Ba-Ir-Sn compound BaIrSn3 [I4mm, #107]; r2SCAN; second-order elastic constant C11: 129 GPa; second-order elastic constant C12: 36.7 GPa; second-order elastic constant C13: 52.0 GPa; second-order elastic constant C33: 121 GPa; second-order elastic constant C44: 31.0 GPa; second-order elastic constant C66: 37.3 GPa
L12 Cu3Au [Pm-3m]; r2SCAN; second-order elastic constant C11: 201 GPa; second-order elastic constant C12: 141 GPa; second-order elastic constant C44: 74.0 GPa; vs experiment: C11 = 190.7 GPa (fcc, single crystal, ordered), C12 = 138.3 GPa (single crystal), C44 = 66.3 GPa (single crystal)
Tl2PbOsO6 (thallium lead osmium oxide) [R-3, #148]; r2SCAN (remark: elastically unstable); second-order elastic constant C15: 15.7 GPa
Ca1 Fe1 La1 O6 Ta1 [Pc, #7]; r²SCAN+U; second-order elastic constant C11: 239 GPa; second-order elastic constant C12: 113 GPa; second-order elastic constant C13: 119 GPa; second-order elastic constant C22: 205 GPa; second-order elastic constant C23: 129 GPa; second-order elastic constant C33: 253 GPa
Na2GeO3 [Cmc21]; r2SCAN; second-order elastic constant C11: 118 GPa; second-order elastic constant C12: 54.8 GPa; second-order elastic constant C13: 34.3 GPa; second-order elastic constant C22: 98.3 GPa; second-order elastic constant C23: 37.4 GPa; second-order elastic constant C33: 88.0 GPa
C16H12CdCl2N4O2 [C2/c]; r²SCAN+rVV10; second-order elastic constant C11: 29.0 GPa; second-order elastic constant C12: 11.1 GPa; second-order elastic constant C13: 2.1 GPa; second-order elastic constant C22: 27.1 GPa; second-order elastic constant C23: 8.0 GPa; second-order elastic constant C33: 44.9 GPa
YTiO3 (yttrium titanium oxide) [Cc, #9]; r²SCAN+U; second-order elastic constant C44: 89.5 GPa; second-order elastic constant C55: 98.6 GPa; second-order elastic constant C66: 63.9 GPa; second-order elastic constant C15: -12.3 GPa; second-order elastic constant C25: 0.3 GPa; second-order elastic constant C35: -5.8 GPa
Nb-Fe compound NbFe5 [F-43m, #216]; r2SCAN; second-order elastic constant C11: 283 GPa; second-order elastic constant C12: 115 GPa; second-order elastic constant C44: 111 GPa
La-Ru-In compound LaRuIn [C2/m, #12]; r2SCAN; second-order elastic constant C11: 80.9 GPa; second-order elastic constant C12: 59.2 GPa; second-order elastic constant C13: 48.2 GPa; second-order elastic constant C22: 91.8 GPa; second-order elastic constant C23: 54.8 GPa; second-order elastic constant C33: 148 GPa
La4Ir3Ge (lanthanum iridium germanide) [Pmm2, #25]; r2SCAN; second-order elastic constant C11: 111 GPa; second-order elastic constant C12: 66.1 GPa; second-order elastic constant C13: 78.8 GPa; second-order elastic constant C22: 116 GPa; second-order elastic constant C23: 78.7 GPa; second-order elastic constant C33: 103 GPa
MgNb4VO12 [P1]; r²SCAN+U; second-order elastic constant C45: -1.2 GPa; second-order elastic constant C46: -1.4 GPa; second-order elastic constant C56: -5.2 GPa
Y2IrGe (yttrium iridium germanide) [P21/m, #11]; r2SCAN; second-order elastic constant C44: 45.7 GPa; second-order elastic constant C55: 33.0 GPa; second-order elastic constant C66: 46.6 GPa; second-order elastic constant C15: -5.1 GPa; second-order elastic constant C25: 1.4 GPa; second-order elastic constant C35: 4.1 GPa
Li2AuIn [F-43m]; r2SCAN; second-order elastic constant C11: 72.9 GPa; second-order elastic constant C12: 56.3 GPa; second-order elastic constant C44: 42.5 GPa
BaSr2In4 [Immm]; r2SCAN; second-order elastic constant C44: 29.1 GPa; second-order elastic constant C55: 17.3 GPa; second-order elastic constant C66: 29.2 GPa
Nd4Os6O19 [I23]; r2SCAN; second-order elastic constant C11: 283 GPa; second-order elastic constant C12: 39.3 GPa; second-order elastic constant C44: 36.6 GPa
Ni6InP (nickel indium phosphide) [R-3m, #166]; r2SCAN; second-order elastic constant C11: 298 GPa; second-order elastic constant C12: 166 GPa; second-order elastic constant C13: 117 GPa; second-order elastic constant C33: 258 GPa; second-order elastic constant C44: 38.0 GPa; second-order elastic constant C14: -18.7 GPa
Sc-Pt-Ag compound Sc8PtAg2 [C2/m, #12]; r2SCAN; second-order elastic constant C44: 47.8 GPa; second-order elastic constant C55: 22.3 GPa; second-order elastic constant C66: 45.5 GPa; second-order elastic constant C15: -8.0 GPa; second-order elastic constant C25: 0.3 GPa; second-order elastic constant C35: -1.7 GPa
Ca-Pd-Ag compound CaPdAg4 [F-43m, #216]; r2SCAN; second-order elastic constant C11: 116 GPa; second-order elastic constant C12: 70.1 GPa; second-order elastic constant C44: 35.4 GPa
Cu2(SeO3)2·H2O [P21/c, #14]; r2SCAN; second-order elastic constant C46: 1.6 GPa
Nb2RhSi2 (niobium rhodium silicide) [C2/m, #12]; r2SCAN; second-order elastic constant C11: 335 GPa; second-order elastic constant C12: 177 GPa; second-order elastic constant C13: 126 GPa; second-order elastic constant C22: 302 GPa; second-order elastic constant C23: 166 GPa; second-order elastic constant C33: 370 GPa
S2 Te3 Y6 Zn1 [C2/m, #12]; r²SCAN+rVV10; second-order elastic constant C44: 58.1 GPa; second-order elastic constant C55: 58.0 GPa; second-order elastic constant C66: 44.1 GPa; second-order elastic constant C15: -22.1 GPa; second-order elastic constant C25: 21.9 GPa; second-order elastic constant C35: -0.9 GPa
Mg-Pd-Zn compound Mg7Pd2Zn2 [C2/m, #12]; r2SCAN; second-order elastic constant C46: 4.4 GPa
Pd-Pt-Au compound Pd3PtAu2 [P4/mmm, #123]; r2SCAN; second-order elastic constant C11: 263 GPa; second-order elastic constant C12: 130 GPa; second-order elastic constant C13: 167 GPa; second-order elastic constant C33: 218 GPa; second-order elastic constant C44: 69.3 GPa; second-order elastic constant C66: 35.4 GPa
As2 Cu1 Fe2 H2 O10 [P-1, #2]; r²SCAN+U; second-order elastic constant C44: 43.1 GPa; second-order elastic constant C55: 45.1 GPa; second-order elastic constant C66: 52.3 GPa; second-order elastic constant C14: -2.1 GPa; second-order elastic constant C15: -23.0 GPa; second-order elastic constant C16: 26.9 GPa
Sc2NiSi2 [C2/m]; r2SCAN; second-order elastic constant C44: 81.1 GPa; second-order elastic constant C55: 81.9 GPa; second-order elastic constant C66: 78.9 GPa; second-order elastic constant C15: 5.1 GPa; second-order elastic constant C25: 3.1 GPa; second-order elastic constant C35: 3.1 GPa
Ta-Pt-Ag compound Ta2Pt9Ag [P4/mmm, #123]; r2SCAN; second-order elastic constant C11: 345 GPa; second-order elastic constant C12: 206 GPa; second-order elastic constant C13: 206 GPa; second-order elastic constant C33: 330 GPa; second-order elastic constant C44: 116 GPa; second-order elastic constant C66: 117 GPa
F2 Mo1 O2 [Pmc21, #26]; r²SCAN+rVV10 (remark: elastically unstable); second-order elastic constant C11: 14.0 GPa; second-order elastic constant C12: 1.5 GPa; second-order elastic constant C13: 1.8 GPa; second-order elastic constant C22: 78.3 GPa; second-order elastic constant C23: 32.0 GPa; second-order elastic constant C33: 73.2 GPa
Ca-Mg-Ir-Sn compound Ca2MgIr2Sn3 [Cm, #8]; r2SCAN; second-order elastic constant C44: 65.4 GPa; second-order elastic constant C55: 37.8 GPa; second-order elastic constant C66: 33.0 GPa; second-order elastic constant C15: 1.2 GPa; second-order elastic constant C25: 1.9 GPa; second-order elastic constant C35: 2.1 GPa
Pt4AgAu4 [I4/mmm]; r2SCAN; second-order elastic constant C11: 236 GPa; second-order elastic constant C12: 157 GPa; second-order elastic constant C13: 178 GPa; second-order elastic constant C33: 224 GPa; second-order elastic constant C44: 66.7 GPa; second-order elastic constant C66: 21.5 GPa
Ag3 Ca1 O13 P3 [P21/m, #11]; r2SCAN; second-order elastic constant C44: 23.9 GPa; second-order elastic constant C55: 16.8 GPa; second-order elastic constant C66: 19.8 GPa; second-order elastic constant C15: 6.9 GPa; second-order elastic constant C25: -5.9 GPa; second-order elastic constant C35: 0.7 GPa
VFeRuPt [Pmmm]; r2SCAN; second-order elastic constant C11: 301 GPa; second-order elastic constant C12: 189 GPa; second-order elastic constant C13: 170 GPa; second-order elastic constant C22: 306 GPa; second-order elastic constant C23: 151 GPa; second-order elastic constant C33: 276 GPa
TiAuZnAl [Pmmm]; r2SCAN; second-order elastic constant C44: 77.3 GPa; second-order elastic constant C55: 84.0 GPa; second-order elastic constant C66: 82.6 GPa